[DFT-r2SCAN] CaRh2GeSi (I4mm): real part of the dielectric function at 633 nm = 0.32, imaginary part of the dielectric function at 633 nm = 17
[DFT-r2SCAN] Y2FePtC (P4/mmm): real part of the dielectric function at 633 nm = 2.3, imaginary part of the dielectric function at 633 nm = 17
[DFT-r2SCAN] Cu3Au-type Mn3Ge: real part of the dielectric function at 633 nm = 4.1, imaginary part of the dielectric function at 633 nm = 22
[DFT-r2SCAN] orthorhombic Ca3Pt2Au (#65): real part of the dielectric function at 633 nm = -16, imaginary part of the dielectric function at 633 nm = 16
[DFT-r2SCAN] Li3ZnGa (P21/m): real part of the dielectric function at 633 nm = -1.6, imaginary part of the dielectric function at 633 nm = 8.8
[DFT-r2SCAN] CaPdZn2Ge (Imm2): real part of the dielectric function at 633 nm = -8.3, imaginary part of the dielectric function at 633 nm = 13
[DFT-r2SCAN] tetragonal Ti2Ir2Sn (#127): real part of the dielectric function at 633 nm = 13, imaginary part of the dielectric function at 633 nm = 27
[DFT-r2SCAN] tetragonal HfTaMnRu (#99): real part of the dielectric function at 633 nm = 18, imaginary part of the dielectric function at 633 nm = 27
[DFT-r2SCAN] MnAgZn (P4/nmm): real part of the dielectric function at 633 nm = -8.1, imaginary part of the dielectric function at 633 nm = 13
[DFT-r2SCAN] Y2Zn16In (R3m): real part of the dielectric function at 633 nm = 2.3, imaginary part of the dielectric function at 633 nm = 34
[DFT-r2SCAN] PdCu4Al5 (P4/mmm): real part of the dielectric function at 633 nm = -13, imaginary part of the dielectric function at 633 nm = 29
[DFT-r2SCAN] tetragonal Pt5CdP (#123): imaginary part of the dielectric function at 633 nm = 29
[DFT-r2SCAN] tetragonal AmOBr (#129): real part of the dielectric function at 633 nm = 4.3, imaginary part of the dielectric function at 633 nm = 0.16
[DFT-r2SCAN] orthorhombic YFeCo (#74): real part of the dielectric function at 633 nm = -2.8, imaginary part of the dielectric function at 633 nm = 24
[DFT-r2SCAN] orthorhombic BaNi2As4 (#71): real part of the dielectric function at 633 nm = -0.68, imaginary part of the dielectric function at 633 nm = 18
[DFT-r2SCAN] tetragonal SrAg9Zn2 (#141): real part of the dielectric function at 633 nm = -20, imaginary part of the dielectric function at 633 nm = 5.4